Computed values

## ZnInGaSeS3 in P1, No. 1
r²SCAN results
highest phonon frequency: 369 cm-1
highest longitudinal phonon frequency at gamma: 369 cm-1
mean phonon frequency: 197 cm-1
Debye temperature of the mean phonon frequency: 377 K
widest phonon gap: 30 cm-1
zero point energy: 36.6 meV/atom

## La3BeAlS7 in P63, No. 173
r²SCAN results
highest phonon frequency: 548 cm-1
highest longitudinal phonon frequency at gamma: 546 cm-1
mean phonon frequency: 220 cm-1
Debye temperature of the mean phonon frequency: 422 K
widest phonon gap: 79 cm-1
zero point energy: 40.9 meV/atom